According to r2SCAN, orthorhombic Mg$_2$InPN$_4$ [Pmn2$_1$] (600 K) has a median mean free path Λ of thermal energy carriers of 140 nm, a median speed of heat-carrying phonons of 3.9 km/s and a median relaxation time τ of the heat carriers of 28 ps.
According to r2SCAN, a random alloy of Gd1.5Y0.5BiO2 [I4/mmm] has a mean absolute spin magnetic moment within Gd atomic spheres of 6.85 μB.
At the r2SCAN level, interstitial H in hexagonal La2O3 [P-3m1] shows a (-/+) CTL above the VBM of 2.55 eV.
At the PET-MAD-S 1.6 (machine-learned potential) level, orthorhombic WIr$_5$ [Amm2] ((100) in-plane biaxial strain of +2.4%) shows a strain energy of 29.00 meV per atom and an average in-plane stress (tensile positive) of 12.80 GPa.
At the r2SCAN level, tetragonal AuAlS$_2$ [P4$_2$/m] shows a harmonic mean of the directional hole effective masses of 0.904 m_0, an arithmetic mean of the Voigt and Reuss shear moduli of 7.77 GPa, an E$_{Hill}$ of 19.18 GPa, a second-order elastic constant C$_{11}$ of 16.16 GPa and a second-order elastic constant C$_{12}$ of 0.60 GPa.
According to r2SCAN, orthorhombic ScMgCo [Cmcm] (remark: metallic, and in good metals electrons carry most of the heat) has a bulk-to-shear modulus ratio of 1.69, a longitudinal sound velocity of 5.37 km/s, a transverse elastic wave velocity v$_t$ of 3.09 km/s, a v$_m$ of 3.43 km/s, a Debye temperature of 384 K and a minimal lattice thermal conductivity (k$_{min}$) of 0.91 W/mK.
At the r2SCAN level, tetragonal La$_2$Ag$_3$AuSn$_4$ [P$\bar{4}$m2] shows a volume of 24.6 Å³ per atom.
At the r2SCAN-L level, TaCuSn [P63/mmc] shows a density of states N(E) averaged over approximately E$_F$ ± 0.2 eV of 0.849 states/eV per atom.